DFT-r2SCAN gives tetragonal KAuS2 [P4/mbm, No. 127] a volume of 24.8 Å³/atom. PET-OMAD-S (machine-learned potential) predicts that HfSnTe4 [I-4] has a lowest optical phonon at the zone centre (negative if imaginary) of 35.02 cm⁻¹. DFT-r2SCAN gives Ir2MnGe [I4/mmm] a density of 15.22 g/cm³, an energy above competing phases of 74 meV/atom, a cohesive energy of 5.67 eV/atom and a states at Fermi level of 0.29 per eV per atom. DFT-PBE gives the (110) cubic Li2AgSn surface [Fm-3m, No. 225] (9.2 Å thick layer) a surface energy of 0.53 J/m2. VASP (RPBE) predicts that Ir3Re/Os(0001) (ε = +0.5%, T = 25 °C, p = 100 Pa) (remark: counted from water less hydrogen) has an energy of adsorbed O of 0.40 eV. DFT-PBE predicts that B1 NaCl (8 GPa) has a hole mass (harmonic mean over directions) of 1.107 m_e. DFT-PBEsol predicts that CaCu5-type YFe5 [P6/mmm, No. 191] has a phonon-limited resistivity at 300 K along the best direction of 14.51 μΩ cm, a mean spin polarisation of a current that phonons alone scatter of 6 %, a size of the mean spin polarisation of a current that phonons alone scatter of 6 % and a largest spin polarisation along any direction of a current that phonons alone scatter of 11 %. r2SCAN+U predicts that orthorhombic Li2FeBr4 [Cmmm, No. 65] has a largest atomic moment of 3.64 μB, a magnetisation of 0.00 T and a lead of parallel spins over the best other order of -2 meV per magnetic atom. DFT-PBEsol gives trigonal Ta2WMo2C5 [P3m1, No. 156] (+3% isotropic strain within the (0001) plane) a volume of 11.2 Å³/atom. DFT-HSE06 gives trigonal Mg2Cd2Nb2O9 [P-3c1, No. 165] a computed band gap of 3.92 eV. DFT-HSE06 gives monoclinic RbHf2AsS3 [Cm, No. 8] a computed least direct gap of 0.78 eV. DFT-r2SCAN gives ZrTaTc2 [Fm-3m] a density of 11.65 g/cm³, an energy above competing phases of 4 meV/atom, a cohesive energy of 7.04 eV/atom and a states at Fermi level of 0.77 per eV per atom.